Simulation summary

At the Boltzmann equation in the hybrid HSE06 level, Sn3Ca2O8 in C2/m shows a proportion of lattice thermal conductivity due to interband phonon tunnelling at 300 K (Boltzmann transport, HSE06) of 2.73 %, an anisotropy factor κ_lat(max)/κ_lat(min) at T = 300 K from the BTE with the HSE06 hybrid functional of 1.82, a lowest principal lattice thermal conductivity (LTC) at 300 K from an HSE06 phonon BTE calculation of 6.93 W/mK, an average phonon linewidth as a percentage of frequency at 300 K from a BTE calculation at the HSE06 level of 1.33 % and an orientation-averaged phonon thermal conductivity at 300 K calculated with the HSE06 hybrid functional of 10.24 W/mK. According to Boltzmann equation in the hybrid HSE06, CdSrK2Sb2 in Pmc2_1 has a proportion of lattice thermal conductivity due to interband phonon tunnelling at 300 K (Boltzmann transport, HSE06) of 15.55 %, a lattice thermal conductivity anisotropy κ_max/κ_min at 300 K (HSE06) of 1.86, a HSE06 lattice thermal conductivity along the least conductive direction at 300 K of 0.59 W/mK, a mode-averaged phonon linewidth normalized by frequency at 300 K with the HSE06 hybrid functional of 2.5 % and an average lattice thermal conductivity at 300 K from the Boltzmann transport equation (HSE06) of 0.85 W/mK. According to Boltzmann equation in the hybrid HSE06, Cd5Te4S in R3m has a proportion of lattice thermal conductivity due to interband phonon tunnelling at 300 K (Boltzmann transport, HSE06) of 2.66 %, an anisotropy factor κ_lat(max)/κ_lat(min) at T = 300 K from the BTE with the HSE06 hybrid functional of 1.01, a lowest principal lattice thermal conductivity (LTC) at 300 K from an HSE06 phonon BTE calculation of 3.99 W/mK, an average phonon linewidth as a percentage of frequency at 300 K from a BTE calculation at the HSE06 level of 3.34 % and an orientation-averaged phonon thermal conductivity at 300 K calculated with the HSE06 hybrid functional of 4 W/mK. At the Boltzmann equation in the hybrid HSE06 level, CrCuSe2 in R3m shows a proportion of lattice thermal conductivity due to interband phonon tunnelling at 300 K (Boltzmann transport, HSE06) of 6.92 % and an average phonon linewidth as a percentage of frequency at 300 K from a BTE calculation at the HSE06 level of 6.60 %. At the Boltzmann equation in the hybrid HSE06 level, ZnLi2F4 in C2/m shows a proportion of lattice thermal conductivity due to interband phonon tunnelling at 300 K (Boltzmann transport, HSE06) of 9.20 %, an anisotropy factor κ_lat(max)/κ_lat(min) at T = 300 K from the BTE with the HSE06 hybrid functional of 1.74, a lowest principal lattice thermal conductivity (LTC) at 300 K from an HSE06 phonon BTE calculation of 3.63 W/mK, an average phonon linewidth as a percentage of frequency at 300 K from a BTE calculation at the HSE06 level of 5.19 % and an orientation-averaged phonon thermal conductivity at 300 K calculated with the HSE06 hybrid functional of 4.9 W/mK.